Task: estimate the HSE06 hybrid DFT result for the O_{F} defect in CsIF6 (cesium hexafluoroiodate(V)) (R-3, #148) (on 1 of 18 sublattice sites).
Answer: ΔE_sub 1.97 eV

Q: What does r2SCAN meta-GGA give for the Pd_{Cu} defect in Ba2CuO3 (Immm, #71) (on 1 of 5 sublattice sites)?
A: The ΔE_sub is -0.27 eV.

Q: What does HSE06 hybrid DFT give for the C_{O} defect (site 1 of 2) in Cu4O3 (I4_1/amd, #141) (on 1 of 12 sublattice sites) (remark: doubtful: it includes the strain energy of another functional's geometry)?
A: The ΔE_sub is 6.44 eV.

Task: estimate the DFT (PBEsol) result for Ga substituting for Cd (site 1 of 3) in Cd6ZnS7 (F222) (1 in 12).
Answer: ΔE_sub 0.83 eV

Task: estimate the r2SCAN meta-GGA result for Sn substituting for Zr in ZrTa2NbN4 (P4mm) (1 in 4).
Answer: ΔE_sub 6.50 eV

Task: estimate the MS2 result for S substituting for B in Mn2B (I4/mcm) (1 in 8).
Answer: ΔE_sub 1.94 eV

Task: estimate the DFT (PBEsol) result for the Al_{Si} defect in Hf6NiSi2 (P-62m, #189) (on 1 of 6 sublattice sites).
Answer: ΔE_sub 1.19 eV

Task: estimate the HSE06 hybrid DFT result for the Co_{Ni} defect (site 1 of 3) in Ca2Ni3P4 (P-4m2, #115) (on 1 of 12 sublattice sites).
Answer: ΔE_sub 0.84 eV

Task: estimate the vdW-DF2 result for the In_{Si} defect in Nb4AlSiC2 (P-6m2, #187) (on 1 of 4 sublattice sites) (remark: doubtful: it includes the strain energy of another functional's geometry).
Answer: ΔE_sub 1.40 eV

Q: What does DFT (PBEsol) give for the Ni_{Ga} defect in wurtzite gallium(III) nitride (P6_3mc, #186) (on 1 of 18 sublattice sites)?
A: The ΔE_sub is 3.40 eV.

Task: estimate the optB88-vdW result for Au substituting for Fe in Fe2Al3Si (Fd-3m) (1 in 8) (remark: doubtful: it includes the strain energy of another functional's geometry).
Answer: ΔE_sub 1.28 eV

Task: estimate the mBEEF result for Se substituting for N in Ga4NP2As (Pm) (1 in 4) (remark: doubtful: it includes the strain energy of another functional's geometry).
Answer: ΔE_sub -0.70 eV

Q: What does HSE06 hybrid DFT give for W substituting for Ta in Ta2RuCo5 (Cmmm) (1 in 8)?
A: The ΔE_sub is 0.95 eV.

Q: What does DFT-LDA give for the Ag_{Hg} defect in HgZn2S3 (P2_1, #4) (on 1 of 4 sublattice sites) (remark: doubtful: it includes the strain energy of another functional's geometry)?
A: The ΔE_sub is 0.83 eV.

Q: What does DFT (PBEsol) give for the Ca_{Mg} defect in B8 magnesium telluride (on 1 of 24 sublattice sites)?
A: The ΔE_sub is -1.41 eV.

Task: estimate the HSE06 hybrid DFT result for Cu substituting for Hg (next to 2 Se and 2 Te) in Cd3Hg2Se4Te (P1) (1 in 6) (remark: doubtful: it includes the strain energy of another functional's geometry).
Answer: ΔE_sub 0.73 eV

Q: What does vdW-DF2 give for the Ag_{Cu} defect in La3CuSnS7 (P6_3, #173) (on 1 of 4 sublattice sites) (remark: doubtful: it includes the strain energy of another functional's geometry)?
A: The ΔE_sub is 0.46 eV.

Task: estimate the r2SCAN meta-GGA result for the Ru_{Si} defect in Fe3Si (triiron silicide) (Fm-3m, #225) (on 1 of 8 sublattice sites).
Answer: ΔE_sub 1.35 eV

Task: estimate the HSE06+D3(BJ) result for Cl substituting for Te (6-fold site) in Bi3Te2S (P-3m1) (1 in 12) (remark: doubtful: it includes the strain energy of another functional's geometry).
Answer: ΔE_sub -0.24 eV

Q: What does GAM give for the Co_{Ir} defect in Ti2IrSi2 (P4/mbm, #127) (on 1 of 8 sublattice sites) (remark: doubtful: it includes the strain energy of another functional's geometry)?
A: The ΔE_sub is 0.67 eV.

Task: estimate the DFT (PBEsol) result for the Co_{Ge} defect in spinel nickel germanate (on 1 of 8 sublattice sites).
Answer: ΔE_sub 2.66 eV

Task: estimate the DFT (PBEsol) result for the Au_{Ni} defect (site 1 of 2) in Ni2CuAl (I-4m2, #119) (on 1 of 16 sublattice sites).
Answer: ΔE_sub 0.32 eV

Task: estimate the HSE06 hybrid DFT result for the Se_{O} defect in K2H6PbO6 (R-3, #148) (on 1 of 24 sublattice sites).
Answer: ΔE_sub 2.40 eV

Q: What does HSE06 hybrid DFT give for the As_{Sn} defect (next to 1 Ge, 1 Si and 2 Sn) in SnGe2Si4 (P1, #1) (on 1 of 4 sublattice sites)?
A: The ΔE_sub is -0.05 eV.

Task: estimate the DFT-LDA result for the Ni_{Pd} defect (site 2 of 3) in Ba2Pd4SnSb3 (C222, #21) (on 1 of 12 sublattice sites) (remark: doubtful: it includes the strain energy of another functional's geometry).
Answer: ΔE_sub 0.68 eV